First-principles data

[HSE06] CsNaPbCl6 (P312): computed band gap Eg = 3.1 eV
[r²SCAN] CsLiMgS2 (I-4m2): hole eff. mass (directional harmonic avg.) = 1.609 mₑ
[r²SCAN] SrTiPt2Al (I-4m2): unscreened plasma energy of the conduction electrons = 3.02 eV, lowest bare plasma energy over all polarisations = 2.19 eV, energy of the lowest plasmon mode = 10.83 eV, fraction of incident sunlight absorbed by an opaque specimen = 48 %, visible light transmittance of a 10 nm film = 25 %, energy width ΔE of the hyperbolic window = 0.00 eV
[r²SCAN] Sm3Si6N11 (P4bm): highest electromechanical coupling k² in the thickness-shear mode = 3.1 %, maximum effective transverse piezoelectric coefficient e31,f = 0.16 C m⁻², largest piezoelectric energy harvesting (PEH) figure of merit = 0.22 GPa